First-principles data

crystal  space group  case  theory  remark  result
MgHgI2  R-3m  (11-20) surface, 10.2 Å film  LDA  -  CBM depth below vacuum 3.59 eV
orthorhombic Yb2CaLi4As2P2  Immm  -  r2SCAN  -  cell volume per atom 18.1 Å^3/atom
La3IrGe2  Pnma  neutral La vacancy  r2SCAN  -  net moment change per monovacancy (ΔM_vac) 0.00 μ_B
tetragonal Fe2Ba2As4O11  I4/mcm  -  HSE06  -  calculated band gap 3.76 eV
Au (100)/Li3TaO4 (010) stack  -  -  r2SCAN+rVV10  this method failed a lab check: work of separation  interfacial work of separation 0.740 J/m²
amorphous B35Fe57Zr8  -  -  r2SCAN  a learned potential made the glass  vibrational specific heat (harmonic, T = 500 K) 0.533 J/g·K; vibrational specific heat (harmonic, T = 600 K) 0.546 J/g·K
tetragonal spinel cobalt manganite  -  -  r2SCAN+U  -  conduction-band effective mass parallel to the ab plane 0.90 m0; electron effective mass along [001] 3.0 m0
K6FeCl8  Immm  -  HSE06  -  size of the largest magnetic moment inside any iron atomic sphere 3.66 μ_B
InGeTe3  P-31m  -  HSE06  -  calculated minimum direct band gap 1.30 eV; calculated band gap with SOC 0.77 eV; calculated direct gap E_g,dir with spin-orbit coupling included 1.00 eV
monoclinic Hf4C2N  C2/m  -  r2SCAN  -  Re(ε) at 633 nm 2.3; imaginary part of the relative permittivity at 633 nm 12
orthorhombic Ga6Mg5O14  Cmc21  (1 1 0) surface plane, slab: large  the study of adsorption in HSE06+D4 (starting from r2SCAN's structures)  -  adsorption energy E_ads of OH calculated using HSE06 with the D4 dispersion correction 0.00 eV
SrMgAl  Imma  -  r2SCAN  -  compression modulus 37 GPa
orthorhombic RuMgO4  Pnc2  at a temperature of 300 K  r2SCAN  -  median mean free path Λ of thermal energy carriers 28 nm; median velocity of the phonons responsible for heat conduction 3.7 km s⁻¹; median τ of heat-carrying phonons 6.2 ps
orthorhombic RhLa4LiO8  Cmmm  -  r2SCAN shifted to the HSE06 gap  -  calculated absorption onset relative to the band gap 0.02 eV; E_onset (direct absorption, α = 10/μm) 2.74 eV; direct absorption coefficient at 589 nm 0.017 per μm; theoretical maximum power conversion efficiency of a 0.5 μm thick solar cell from direct absorption 10.2 %
PdO2  Pnnm  -  r2SCAN  -  elastic shear modulus 93 GPa; elastic modulus (E) 243 GPa
BaPdO3  P63mc  -  SCAN+rVV10  -  cell volume per atom 14.8 Å^3/atom
orthorhombic Na5AuO5C  Pmm2  -  r2SCAN  -  energy above the convex hull 32 meV/atom; cohesive energy of the solid 4.06 eV atom⁻¹; density 3.64 g/cm³; formation energy per atom including spin-orbit coupling -1.507 eV atom⁻¹
monoclinic V2MgO2F8  C2/m  -  r2SCAN+rVV10  -  m_e*[100] 8.8 m0; effective mass of electrons along the crystallographic b axis 18 m0
orthorhombic TiAsTe  Immm  -  r2SCAN  -  wavelength of the reflectance dip 560 nm; reflectance at the dip 48 %
orthorhombic ThSrBr6  Pmma  Li incorporated on the Sr sublattice, growth conditions most conducive to defect formation  r2SCAN+rVV10 with HSE06 band edges  further charges may be stable  midgap formation energy 0.89 eV
tetragonal Os2BaP2  I4/mmm  -  r2SCAN  -  enthalpy of formation -0.81 eV atom⁻¹
rhombohedral Ga2CaBa2  R-3m  -  r2SCAN  -  cell volume per atom 34.2 Å^3/atom
Au in contact with InAlAs2 (110)  -  -  r2SCAN with HSE06 band edges  this method failed a lab check: a barrier's change between two contacts on one III–V crystal; this method failed a lab check: a barrier's change between two nitrides or other such compounds on Si or Ge  Φ_Bn 0.76 eV; Φ_Bp 0.60 eV
bixbyite In2O3  Ia-3  Si on In's site next to Ti on In's site  HSE06  -  spin magnetic moment in the +3 charge state 1 μ_B; spin magnetic moment in the +2 charge state 0 μ_B